DFT results

Within DFT-PBEsol, orthorhombic Ac2MgO4 in #64 is found to have an electron mass in the lightest direction of 0.47 mₑ, an electron mass in the heaviest direction of 0.83 mₑ, a density-of-states mass of the electrons of 0.58 mₑ, an electrons' distance to the next band at their edge of 1.59 eV, an electrons' least distance to the next band, among the states near their edge of 1.43 eV and a hole mass in the lightest direction of 0.78 mₑ.

NbN on 1.8 nm HfO2 and 1 nm SiO2, cap plane with 1 Sc, oxygen plane with 1 C and 2 N, second plane with 2 vacant was studied in DFT-PBEsol, where its work of separation equals 6.29 J/m².